First-principles data

## orthorhombic GaTl₃O₄Cl₄ in No. 42
HSE06+D3(BJ) results
K0: 36 GPa

## tetragonal Au₂SrSi₂ in No. 139
PBEsol + spin-orbit coupling results
dimensionless electron–phonon coupling (EPC) strength λ: 0.44
proportion of the total e-ph coupling strength λ carried by the three lowest-lying branches: 35 %
critical temperature for superconductivity: 0.41 K
Tc (anisotropic): 0.50 K
McMillan Tc: 0.52 K
superconducting transition temperature from the Allen–Dynes formula: 0.53 K